At the r2SCAN meta-GGA level, La2CoRh3As4 in P-4m2 shows a Co quadrupolar coupling constant C_Q (absolute value) of 20.8 MHz and a highest nuclear quadrupole resonance frequency of cobalt of 4.46 MHz. According to r2SCAN meta-GGA, Sc6Ge2SbS3 in #12 has a Sb quadrupolar coupling constant C_Q (absolute value) of 25.7 MHz and a highest nuclear quadrupole resonance frequency of antimony of 7.16 MHz. According to r2SCAN meta-GGA, Hf3NiCu2Zn3 in P-62m has a Ni quadrupolar coupling constant C_Q (absolute value) of 1.08 MHz, a highest nuclear quadrupole resonance frequency of nickel of 0.541 MHz, a Cu-site V_zz of 3.18 ×10²¹ V/m², an EFG asymmetry (Cu) of 0.00, a Cu quadrupolar coupling constant C_Q (absolute value) of 16.9 MHz and a highest nuclear quadrupole resonance frequency of copper of 8.45 MHz. At the r2SCAN+rVV10 level, BaGdI4 in #15 shows a Gd quadrupolar coupling constant C_Q (absolute value) of 493 MHz and a highest nuclear quadrupole resonance frequency of gadolinium of 247 MHz.